Q: What does HSE06 give for In(NO3)3 (space group Cc)?
A: The calculated band-gap energy is 5.30 eV.

Q: What does r²SCAN with HSE06 band edges give for chlorine incorporated on the oxygen sublattice in Lu2Ti4O11 (space group C2/c) (Wyckoff position 8f (0.22, 0.15, 0.79), at the chemical potential limit most favorable to the defect) (remark: further charges may be stable)?
A: The defect formation energy at the valence band maximum (q = +1) is -2.00 eV.

Q: What does r2SCAN give for La2Cu3Ga4Sn (space group P-4m2)?
A: The R at λ = 450 nm is 54 %, the R at λ = 550 nm is 55 %, the R at λ = 633 nm is 55 % and the R at λ = 650 nm is 55 %.

Task: estimate the r2SCAN result for V6NiIr (space group Pm-3).
Answer: lightness in the CIE L*a*b* color space 85, CIELAB a* 1, CIE 1976 b* coordinate 4 and CIELAB chroma 4

Task: estimate the HSE06 with spin–orbit coupling result for holes in Ca2GeSe3 (space group Immm).
Answer: maximum power factor divided by relaxation time at room temperature 55 ×10¹⁰ W/(m K² s), maximum power factor divided by relaxation time at 600 K 87 ×10¹⁰ W/(m K² s) and maximum power factor divided by relaxation time at 900 K 100 ×10¹⁰ W/(m K² s)

Task: estimate the r²SCAN shifted to the HSE06 gap with spin–orbit coupling result for Na5AmO6 (space group C2/m).
Answer: direct absorption onset at α = 1 μm⁻¹ 4.43 eV, calculated excess of the optical onset over the energy gap 0.74 eV, direct absorption onset at α = 10 μm⁻¹ 4.80 eV, direct-transition absorption coefficient α(589 nm) 0.00 per μm and ideal PCE at 0.5 μm absorber thickness (direct transitions only) 0.1 %

Q: What does r2SCAN give for LiNi4Al3 (space group P4/mmm)?
A: The d_NN(Ni–Al) is 2.43 Å and the d_NN(Li–Ni) is 2.46 Å.

Q: What does r²SCAN+rVV10 give for Ag3ReBr8 (space group C222)?
A: The total magnetic moment per atom is 0.00 μB per atom.

Task: estimate the r²SCAN+rVV10 result for C11H16O3 (space group C2221).
Answer: calculated smallest valence-to-conduction band separation at the same k-point 6.48 eV

Q: What does HSE06+D3(BJ) give for NbOFBr2 (space group C2)?
A: The volume is 22.6 Å3/atom.

Q: What does r²SCAN with HSE06 band edges give for interstitial Cu in β-PtO2 (space group Pnnm)?
A: The number of singly occupied orbitals in the +2 charge state is 1, the number of singly occupied orbitals in the +1 charge state is 0.00 and the number of singly occupied orbitals in the 0 charge state is 1.

Q: What does HSE06+BSE give for a sheet of ScTaO4 (space group P2/m) (1 layer)?
A: The binding energy of the lowest Q = 0 exciton is 1.794 eV and the lowest bright exciton energy is 3.745 eV.

Q: What does r2SCAN give for the (010) surface of ZrTi2O6 (space group Cm) (ending in ZrTi2O6 over ZrTi2O6)?
A: The half the trace of the surface stress tensor (tensile positive) is 1.6 N/m.

Q: What does r2SCAN give for AlB2-type MgB2?
A: The mean density of states in a window of roughly ±0.4 eV centred on E_F is 0.218 states/eV per atom.

Task: estimate the PBE0, of the electrons alone, at long wavelengths result for Sr12Al14O33 (space group P1).
Answer: RI 1.600 and birefringence 0.009

Task: estimate the LDA result for CoCu3 (space group P4/nmm).
Answer: Poisson's ratio (Hill) 0.332, polycrystalline longitudinal sound velocity 5.585 km/s, isotropic aggregate V_S 2.802 km/s and Debye temperature from elastic constants 425.1 K

Q: What does r²SCAN+rVV10 with HSE06 band edges give for cubic AlSb(110)/orthorhombic Sc2Se3(001)?
A: The valence band discontinuity ΔE_v (positive if higher in AlSb) is 0.22 eV and the conduction band discontinuity ΔE_c (positive if higher in AlSb) is 0.52 eV.

Task: estimate the r2SCAN result for La2Ir4AuAs3 (space group P-4m2).
Answer: R at λ = 450 nm 50 %, R at λ = 550 nm 48 %, R at λ = 633 nm 47 % and R at λ = 650 nm 47 %

Q: What does r²SCAN+U give for Cs2NaCoF6 (space group C2/m)?
A: The Cs-projected ⟨ω_ph⟩ is 67 cm⁻¹, the Na-projected ⟨ω_ph⟩ is 207 cm⁻¹, the Co-projected ⟨ω_ph⟩ is 278 cm⁻¹ and the F-projected ⟨ω_ph⟩ is 247 cm⁻¹.

Q: What does r2SCAN give for SrZrPd2 (space group P4/mmm)?
A: The incompressibility is 78 GPa.

Q: What does r2SCAN give for a vacancy of O next to interstitial H in cubic Y2O3 (space group Ia-3)?
A: The metastable (3+/2+) defect level above the top of the valence band is 2.01 eV.

Task: estimate the r2SCAN result for La3Ga2Si (space group Pnma).
Answer: total magnetic moment per atom 0.18 μB per atom

Task: estimate the r2SCAN result for MgIr (space group Pm-3m).
Answer: ω_p 8.56 eV, v_F,rms 7.39 ×10⁵ m/s and electrical resistivity times electron MFP 6.13 ×10⁻¹⁶ Ω m²

Q: What does r²SCAN+rVV10 give for Tl3CrSn2Se6 (space group C2/m)?
A: The d_NN(Cr–Se) is 2.55 Å, the d_NN(Sn–Se) is 2.81 Å and the d_NN(Tl–Se) is 3.20 Å.